{"compound": "MgPd2Ag", "space_group": "#123", "method": "r²SCAN", "plasma energy ħω_p [eV]": 6.34, "root-mean-square Fermi velocity [×10⁵ m/s]": 9.96, "ρ0λ product [×10⁻¹⁶ Ω m²]": 12.6, "lowest plasma frequency ωp [eV]": 6.04, "maximum plasma energy ħω_p [eV]": 6.91, "resistivity × MFP along the best axis [×10⁻¹⁶ Ω m²]": 10.8}